Simulation summary

r²SCAN run on Chevrel-phase Mo6TlS8 finished: unit-cell volume (hexagonal axes, Z = 3) = 887.4 Å³, volume per atom = 19.72 Å³
r²SCAN+rVV10 run on C10H14O in Cmc21, no. 36 finished: unit-cell volume = 734.0 Å³, number of atoms in the cell = 100